{"compound": "WNbGe2Si2", "space_group": "C2/m", "method": "GGA-PBEsol", "cell volume per atom [A^3/atom]": 14.7}
{"compound": "Ru4FeTa5", "space_group": "P4/mmm", "method": "r²SCAN", "remark": "metallic, and in good metals electrons carry most of the heat", "bulk-to-shear modulus ratio": 2.77, "longitudinal wave velocity [km/s]": 5.04, "sound velocity v_T (shear mode) [km/s]": 2.49, "average speed of sound [km/s]": 2.79, "characteristic Debye temperature Θ [K]": 333, "minimum phonon thermal conductivity [W/(m K)]": 0.89}
{"compound": "IrHoSr2O6", "space_group": "C2/m", "method": "r²SCAN", "Ir spin moment magnitude (with SOC, without 4f moments) [μ_B]": 0.76, "total spin moment without the 4f contribution (with SOC) [μB per formula unit]": 1.75}
{"compound": "Ga3AlN4", "space_group": "Pm", "method": "r2SCAN+rVV10", "cell volume per atom [A^3/atom]": 11.1}
{"compound": "Al2O3-ZrO2-La2O3 glass (molar ratio 36.6:47.3:16)", "method": "r2SCAN+rVV10", "remark": "a learned potential made the glass", "Cahill-Pohl lower limit to the thermal conductivity at 300 K [W/(m K)]": 1.0, "glass-limit thermal conductivity from Cahill's formula for T ≫ Θ_D [W/(m K)]": 1.2, "longitudinal acoustic (LA) sound velocity v_LA [km/s]": 5.75, "shear wave speed [km/s]": 3.07}
{"compound": "RuCo3La4Si4", "space_group": "P-4m2", "system": "99Ru Mössbauer resonance", "method": "r²SCAN", "Ru isomer shift relative to Ru metal [mm/s]": -0.14, "quadrupolar coupling constant at the Ru nucleus [mm/s]": 0.10, "zz component of the Ru electric-field-gradient tensor in its principal axis system [×10²¹ V/m²]": 1.28, "η_Q(Ru)": 0.75}
{"compound": "hexagonal lanthanum(0001)/aluminum carbide (0001) stack", "method": "r2SCAN+rVV10", "remark": "this method failed a lab check: work of separation", "work of separation W_sep [J m-2]": 1.19}
{"compound": "Al3YC3", "space_group": "P6_3/mmc", "system": "(10-10) slab, terminated by Al2C (out of Al3C3) over AlC2 (out of Al3C3) and 2 Y", "method": "r²SCAN", "azimuthally averaged tensile surface stress [N/m]": 2.1}
{"compound": "NiGa2S4", "space_group": "P-3m1", "method": "r2SCAN+rVV10", "interlayer sliding barrier [meV/Å²]": 1.50, "interlayer slip barrier (harder-to-shear interface if there are two) [meV/Å²]": 1.50}
{"compound": "N2O", "space_group": "Pnma", "method": "HSE06+D3", "remark": "relaxed again to an a axis 7% longer than its try's, with a line 65% as strong at 137 cm⁻¹", "frequency of the highest-intensity Raman-active mode at the HSE06 level [cm⁻¹]": 95}
{"compound": "ZnTaO3F", "space_group": "P-1", "system": "holes", "method": "r2SCAN+SOC", "maximum PF/τ at 300 K [×10¹⁰ W/(m K² s)]": 12, "maximum PF/τ at 600 K [×10¹⁰ W/(m K² s)]": 19, "maximum PF/τ at 900 K [×10¹⁰ W/(m K² s)]": 21}
{"compound": "Mg9YSr2", "space_group": "R-3m", "method": "r²SCAN", "compression modulus [GPa]": 34}
{"compound": "GaZn4Cu5", "space_group": "P4/mmm", "method": "r²SCAN", "density of states at the Fermi level [per eV per atom]": 0.22}
{"compound": "SrMg2AgSi", "space_group": "I4mm", "method": "SevenNet-0 (machine-learned potential)", "compression modulus [GPa]": 40}
{"compound": "Hf3TiFe4", "space_group": "P4/mmm", "method": "r²SCAN", "paramagnetic Curie temperature θ_p [K]": 367}
{"compound": "ZnCuRhHf", "space_group": "F-43m", "method": "HSE", "near-Fermi-level density of states (DOS, window half-width ≈ 0.2 eV) [states/eV per atom]": 0.528, "avg. Fermi velocity v_F [10⁵ m/s]": 5.604}
{"compound": "Cu2BiNaF8", "space_group": "I422", "method": "r²SCAN", "cell volume per atom [A^3/atom]": 12.8}
{"compound": "Bi2Ge3Se6", "space_group": "R3m", "system": "temperature: 300 K", "method": "r2SCAN+rVV10", "50% quantile of the κ_L-weighted phonon frequency distribution for a 100 nm grain size [cm⁻¹]": 53, "90% quantile of the κ_L-weighted phonon frequency distribution for a 100 nm grain size [cm⁻¹]": 92}
{"compound": "ZnGeAsP", "space_group": "Cc", "method": "r²SCAN", "electron density-of-states effective mass [m₀]": 0.41, "N_c at 300 K [cm⁻³]": 6.5e+18, "energy separation between the two lowest conduction bands [eV]": 0.00, "hole effective mass m_p* [m₀]": 0.35, "m_h* (DOS) [m₀]": 0.41, "300 K effective density of valence-band states N_V [cm⁻³]": 6.5e+18}
{"compound": "ZnAg2SiSe4", "space_group": "Pc", "method": "HSE", "calculated minimum direct energy gap [eV]": 2.08, "calculated fundamental gap including spin–orbit effects [eV]": 2.00}
{"compound": "GeSb4S7", "space_group": "P2_1/m", "system": "Sb-site Ho, crystallographic site 2e, x/a = 0.85, y/b = 0.25, z/c = 0.45", "method": "HSE", "remark": "4f levels left out", "trap level E_t − E_v (2+/0) [eV]": 0.16, "trap depth E_c − E_t (2+/0) [eV]": 1.47, "trap level E_t − E_v (0/2-) [eV]": 1.56, "trap depth E_c − E_t (0/2-) [eV]": 0.07}
{"compound": "lacroixite (NaAlPO4F)", "method": "r²SCAN", "remark": "without LO-TO splitting", "top zone-centre optical mode [cm⁻¹]": 1111}
{"compound": "Ag2FeB2O6", "space_group": "P-1", "method": "r2SCAN+U", "cell volume per atom [A^3/atom]": 10.7}
{"compound": "RhMgKCl6", "space_group": "P312", "method": "HSE", "calculated minimum direct energy gap [eV]": 3.63, "calculated fundamental gap including spin–orbit effects [eV]": 3.54}